Simulation summary

| Crystal | Space group | Method | Electrons per atom (filled shells, Mn 3d) | Band centre from the Fermi level (filled shells, Mn 3d) [eV] | Electrons per atom (filled shells, O 2p) | Band centre from the Fermi level (filled shells, O 2p) [eV] |
|---|---|---|---|---|---|---|
| SrMn2O6 | P-31m | r2SCAN+U | 4.7 | -4.15 | 4.8 | -2.68 |